Task: estimate the r²SCAN result for K3(CO3)2 [Pnnm].
Answer: enthalpy of formation -1.7 eV atom⁻¹

Task: estimate the r2SCAN+rVV10 result for monoclinic Ca2AgBiSe4 [P2/m].
Answer: elastic modulus c44 32.2 GPa, elastic modulus c55 31.7 GPa, elastic modulus c66 29.2 GPa, elastic modulus c15 -9.7 GPa, elastic modulus c25 8.2 GPa and elastic modulus c35 -1.2 GPa

Task: estimate the r2SCAN with HSE06 band edges result for V_{Ag} in tetragonal Ag2GaBS4 [I-4] (Wyckoff 2c, x = 0, y = 0.5, z = 0.25).
Answer: (0/-1) thermodynamic transition level above the valence band edge 0.14 eV and (0/-1) thermodynamic transition level below the conduction band edge 2.68 eV

Q: What does HISS give for tetragonal InTe [I4/mcm] (+1.6% axial strain in the [001] direction)?
A: The photon energy at which the absorption coefficient reaches 10 μm⁻¹ is 1.986 eV, the spectral reflectance at 589 nm is 38.60 %, the refractive index at 589 nm is 4.209, the extinction coefficient κ (λ = 589 nm) is 0.537, the refractive index at 193 nm is 1.177 and the extinction coefficient κ (λ = 193 nm) is 2.226.

Task: estimate the r²SCAN result for trigonal Cd2Os(CN)6 [P-31m] (300 K).
Answer: 100 × F_cubic/F_harmonic at classical thermal displacements 15

Q: What does r²SCAN give for In3AlSbAs3 [Cm]?
A: The lowest zone-center optical phonon frequency (negative if imaginary) is 40.21 cm-1.

Task: estimate the r2SCAN+U result for BiMn2O5 [Pbam].
Answer: u_rms(O) along a at 298 K 0.088 Å, square root of the b-axis mean-square displacement of O at 298 K 0.075 Å and rms displacement of O along c at 298 K 0.071 Å

Q: What does HSE give for Ti2NbBi [P4/mmm]?
A: The compression modulus is 133 GPa.

Task: estimate the HSE result for monoclinic C4H10CuIN2 [C2/m].
Answer: calculated band gap 3.9 eV

Task: estimate the r²SCAN result for orthorhombic BaErCuS3 [Cmcm].
Answer: clamped-ion dielectric permittivity ε(∞) 6.06, ionic contribution to the dielectric constant 8.16, optical index n 2.46, birefringence 0.153, sub-bandgap reflectance 0.178 and optical polarizability 20.5 Å³ per formula unit

Q: What does r²SCAN give for the (001) surface of LiLaGe2 [Pnma] (10.8 Å film)?
A: The calculated band gap is 0.0 eV.

Q: What does r²SCAN give for tetragonal Y3MgAg2 [P4/mmm]?
A: The 4d-projected local density of states at the Fermi level per eV per yttrium atom is 1.06 and the 4d-projected local density of states at the Fermi level per eV per silver atom is 0.060.

Q: What does r²SCAN give for Ti4CrPd3 [P4/mmm]?
A: The absorption cross section per particle volume (C_abs/V) for a small sphere immersed in water, 400 to 700 nm is 15 μm²/μm³ and the absorption cross section per particle volume (C_abs/V) for a small sphere immersed in water, 700 to 1350 nm is 5.2 μm²/μm³.

Q: What does r²SCAN give for Sc3ZnH4 [P4/mmm]?
A: The modulus of rigidity is 60 GPa and the elastic modulus (E) is 148 GPa.

Task: estimate the DD-r2SCANH with spin-orbit coupling result for inverse perovskite Sr3GeO [Pnma].
Answer: smallest vertical gap relative to the band gap Eg, both from DD-r2SCANH 0.00 eV

Q: What does r²SCAN give for triclinic K8ThMo6O24 [P-1]?
A: The CBM effective mass is 31.00 mₑ.

Task: estimate the r²SCAN result for orthorhombic Nb12ZnSn3 [Pmmm].
Answer: calculated Eg (with SOC) 0.00 eV

Task: estimate the GGA-PBEsol result for rhombohedral ZnSiO3 [R32] ((0001) in-plane biaxial strain of -1.5%) (remark: without LO-TO splitting).
Answer: highest phonon wavenumber at q = 0 (without LO–TO splitting) 820 cm-1

Task: estimate the PET-OMat-S (machine-learned potential) result for cubic RuBi2 [Fm-3m].
Answer: volume per atom 25 A^3/atom

Task: estimate the r²SCAN result for hexagonal Ca2ZnGe3(11-28) surface [P6_3/mmc].
Answer: surface formation energy 0.8 J m-2

Task: estimate the r²SCAN result for monoclinic Y2Au2Al3 [C2/m].
Answer: shortest Au–Al bond length 2.62 Å, Al–Al nearest-neighbor distance 2.67 Å and shortest Y–Au bond length 3.07 Å

Q: What does r²SCAN give for monoclinic Cu7Ag [C2/m]?
A: The reflectance (λ = 450 nm) is 58 %, the reflectance (λ = 550 nm) is 68 %, the reflectance (λ = 633 nm) is 73 % and the reflectance (λ = 650 nm) is 75 %.

Q: What does r2SCAN+U give for Ni2GeO4 [Fd-3m]?
A: The modulus of rigidity is 91 GPa and the elastic modulus (E) is 239 GPa.

Task: estimate the r²SCAN result for tetragonal CaNi2Ge2(001) surface [I4/mmm] (without spin polarization).
Answer: work function Φ 2.4 eV